At the r2SCAN level, Ce2ClH2P (P-3m1, #164) shows an energy above hull of 16 meV/atom, a cohesive energy of 4.36 eV/atom and a density of 5.26 g/cm³.